DFT results

According to DFT-r2SCAN, W2Ru3Os3 in Pm has an average atomic basin volume of tungsten from Bader analysis of 12.8 Å3, an average atomic basin volume of ruthenium from Bader analysis of 14.0 Å3 and an average atomic basin volume of osmium from Bader analysis of 15.5 Å3.
At the DFT-r2SCAN level, tetragonal Al₃Os₂ in No. 139 shows an average atomic basin volume of osmium from Bader analysis of 26.9 Å3 and an average atomic basin volume of aluminum from Bader analysis of 4.8 Å3.